{"formula": "CsKSn2O3", "sg": "R32", "xc": "r2SCAN meta-GGA", "volume of the conventional unit cell (hexagonal axes, 21 atoms) [Å³]": 514.3}
{"formula": "BaMg6Ga4", "sg": "P-6m2", "xc": "r2SCAN meta-GGA", "unit-cell volume [Å³]": 244.0, "number of formula units Z": 1}
{"formula": "Hf2SnGeO8", "sg": "I-4m2", "xc": "DFT (PBEsol)", "volume of the conventional unit cell [Å³]": 292.7, "number of formula units Z": 2, "volume per atom [Å³]": 12.19}
{"formula": "ZnTiN2", "sg": "P-4m2", "xc": "r2SCAN meta-GGA", "cell volume V [Å³]": 47.64, "number of formula units Z": 1}
{"formula": "NaCl-type NaH", "xc": "B3LYP", "unit-cell volume [Å³]": 111.1, "number of atoms in the cell": 8, "volume per atom [Å³]": 13.89}
{"formula": "SnMoS3Se", "sg": "P3m1", "xc": "rVV10", "volume of the unit cell [Å³]": 131.9, "number of formula units Z": 1}
{"formula": "Mg2TaN3", "sg": "C2/c", "xc": "HSE06 hybrid DFT", "volume of the conventional unit cell [Å³]": 293.3, "number of formula units Z": 4}
{"formula": "BaLu2O4", "sg": "Pnma", "xc": "r²SCANh", "volume of the conventional unit cell [Å³]": 414.1, "number of formula units Z": 4}
{"formula": "PbSnSSe", "sg": "R3m", "xc": "SevenNet-0 (machine-learned potential)", "conventional cell volume (hexagonal axes, Z = 3) [Å³]": 331.3}
{"formula": "Y4Ni2AlGe4", "sg": "C2/m", "xc": "r2SCAN meta-GGA", "volume of the unit cell [Å³]": 424.8, "number of formula units Z": 2}
{"formula": "Mn2Al3", "sg": "I4/mmm", "xc": "DFT (PBEsol)", "volume of the conventional unit cell [Å³]": 127.3, "number of atoms in the cell": 10, "volume per atom [Å³]": 12.73}
{"formula": "WZ GaAs", "xc": "LAK", "unit cell volume [Å³]": 95.46, "number of atoms in the cell": 4}